DFT results

- CaMgF4 (No. 88): GGA-PBE magnetic moment per atom 0.0 μB/atom
- CaGa4N4 (No. 164): r2SCANh magnetic moment per atom 0.0 μB/atom
- Ba3CdAl2Si3 (P-62m): r²SCAN magnetic moment per atom 0.1 μB/atom
- CsCu2VS4 (Ama2): GGA-PBE magnetic moment per atom 0.0 μB/atom
- GaSbO3 (No. 148): r2SCAN+rVV10 magnetic moment per atom 0.0 μB/atom
- Ag2Te (No. 214): GGA-PBE magnetic moment per atom 0.0 μB/atom
- Na4Mg3Sb2O10 (C2): r²SCAN magnetic moment per atom 0.0 μB/atom
- Cs2ReI6 (Fm-3m): GGA-PBE magnetic moment per atom 0.0 μB/atom
- Zn2GaPN4 (No. 82): r²SCAN magnetic moment per atom 0.0 μB/atom
- MgPd2Sn (No. 123): r²SCAN magnetic moment per atom 0.0 μB/atom
- ThSi2As4 (No. 66): r²SCAN magnetic moment per atom 0.0 μB/atom
- Ca3MgCo2Ni6 (No. 6): GGA-PBE magnetic moment per atom 0.4 μB/atom